DFT results

Task: estimate the r2SCAN+rVV10 result for SrCeP2 (R-3m).
Answer: ⟨V_Bader⟩(Sr) 19.4 Å³, ⟨V_Bader⟩(Ce) 20.0 Å³ and ⟨V_Bader⟩(P) 33.2 Å³

Q: What does DFT-r2SCAN give for FeSi3 (iron silicide) (Fmmm, orthorhombic)?
A: The average volume per atom is 13.3 Å³ per atom.

Q: What does r2SCAN+rVV10 give for intermetallic Sr2NiZn (R3m, rhombohedral)?
A: The heat of formation is -0.13 eV/atom.

Q: What does r2SCAN+rVV10 give for C10H9ClO2 (P-1, triclinic)?
A: The number of 3p electrons per chlorine atom in filled states is 5.1 and the normalized first moment of the occupied Cl 3p projected density of states about the VBM is -3.12 eV.